[HSE] m-hafnium dioxide, Ca–vacancy complex (Ca_Hf–V_O) (remark: the host may rearrange around Ca_Hf–v_O(+2); a lower state of Ca_Hf–v_O(+2) may be missing): metastable (2+/+) charge transition level above the VBM = 1.08 eV, metastable (2+/+) charge transition level below the CBM = 4.61 eV
[r²SCAN] alpha-quartz silicon dioxide [P3₂21], Na in an interstitial position (remark: the host may rearrange around Na_i(-1)): metastable (0/−) charge transition level above the VBM = 5.37 eV
[HSE] monoclinic zirconium oxide [P2₁/c], Ca–vacancy complex (Ca_Zr–V_O) (remark: the host may rearrange around Ca_Zr–v_O(+2); a lower state of Ca_Zr–v_O(+2) may be missing): metastable (2+/+) charge transition level above the VBM = 1.34 eV, metastable (2+/+) charge transition level below the CBM = 3.87 eV